We ran r2SCAN on Ga2 La3 Zn3 (Cmcm) and found that its unscreened free-carrier plasma energy ħω_p is 2.35 eV, its minimum unscreened plasma energy over polarizations is 2.25 eV, its lowest plasmon energy is 12.52 eV, its solar absorptivity of the opaque material is 42 %, its visible light transmittance of a 10 nm film is 20 % and its hyperbolic window width is 0.00 eV.